Computed values

1. Ti4GaC2 (Cmcm, #63), (010) facet, top layer 2 Ti, then Ti: r²SCAN work function 3.59 eV
2. RbAu4Sb12 (Im-3, #204): r2SCAN+rVV10 bulk modulus B 67 GPa
3. ordered BaAs0.25P2.75 (P1, #1): GGA-PBEsol formation energy from the elements -0.70 eV atom⁻¹
4. BaCoP2O7 (P-1): r2SCAN+U mh* (30° from a) 24 m0
5. Zn2P2S7 (C2): r²SCAN formation energy from the elements -0.50 eV atom⁻¹
6. ZrFe5Si3 (P4/mmm, #123): r²SCAN bulk modulus B 166 GPa
7. SrCrO4 (Pnma): LAK (remark: doubtful) hole effective mass mh* harmonically averaged over directions 2.375 m0
8. Mg5PdAu2In2 (P4/mbm, #127): r²SCAN reflectivity (450 nm) 81 %, reflectivity (550 nm) 83 %, reflectivity (633 nm) 83 %, reflectivity (650 nm) 83 %
9. Cs2W(O2)4 (P21/c, #14): r²SCAN Vzz(W) -18.3 ×10²¹ V/m², quadrupole asymmetry parameter for tungsten 0.08
10. HT-clinoenstatite MgSiO3: r²SCAN ρ_calc 3.10 g/cm^3, E_compound − E_competing phases 7 meV per atom, cohesion energy 6.04 eV atom⁻¹; vs expt.: MgSiO3 (enstatite, Pbca): density 3.2 g/cm³ (approximate value)
11. DyCu3S3 (R-3): r²SCAN (remark: 4f moments left out) net spin moment 0.00 μB per atom
12. LaAgSe2 (P212121, #19): r2SCAN+rVV10 bulk modulus B 50 GPa
13. Sr5Bi2O2 (P4/mmm, #123): r²SCAN theoretical Eg 0.98 eV
14. Sr2Ni3Si2 (Pmma, #51): r²SCAN unscreened intraband plasma energy 2.75 eV, smallest eigenvalue of the unscreened plasma frequency tensor 1.06 eV, ħω of the lowest plasmon 13.36 eV, −ε1/ε2 at 633 nm 0.31, total solar absorptance of an opaque surface 44 %, visible light transmittance of a 10 nm film 36 %
15. Ti6C2O (P42/mnm, #136): r²SCAN phonon-limited resistivity at room temperature along the most conductive direction (r2SCAN, with any spin-orbit correction) 27.44 uOhm cm
16. SrLa2IrO6 (P21/c, #14), (010) facet, top layer O, then O and LaO, from the bulk band edges: HSE surface electron affinity χ 2.63 eV
17. La3YAl8 (P3m1): PET-OMat-S (machine-learned potential) bulk modulus B 67 GPa
18. Mg4CuIn3 (P4/mmm, #123): r²SCAN minimum magnesium–copper bond distance d_min 2.72 Å, minimum magnesium–indium bond distance d_min 3.15 Å
19. CuBe2GaTe4 (I-42m, #121), hydrogen at an interstitial site: the study of a defect (r2SCAN+rVV10, against HSE06's band edges) E_form (mid-gap Fermi level, growth conditions favoring the defect) 1.76 eV
20. NaCu4O(PO4)2Cl (P21/c, #14): r2SCAN+U E_above_hull 0.0 meV per atom, ρ_calc 4.10 g/cm^3
21. ordered Rb1.5Li0.5ZnF4 (P-3m1, #164): r²SCAN average QTAIM atomic volume of Rb 24.3 Å3, average QTAIM atomic volume of Li 3.2 Å3, average QTAIM atomic volume of Zn 11.1 Å3, average QTAIM atomic volume of F 16.1 Å3
22. Y4Ru2CuZn (R-3m): r²SCAN reflectivity (450 nm) 49 %, reflectivity (550 nm) 46 %, reflectivity (633 nm) 50 %, reflectivity (650 nm) 51 %
23. NpO(PO4) (Pnma, #62): r²SCAN E_above_hull 35 meV per atom, cohesion energy 5.99 eV atom⁻¹, ρ_calc 5.59 g/cm^3, SOC-corrected formation energy -2.874 eV atom⁻¹
24. Ra2NH (P-3m1, #164): r2SCAN+rVV10 Vzz(H) 0.02 ×10²¹ V/m², quadrupole asymmetry parameter for hydrogen 0.00, magnitude of CQ(H) 0.0014 MHz, position of the highest-frequency peak in the hydrogen NQR spectrum 0.001 MHz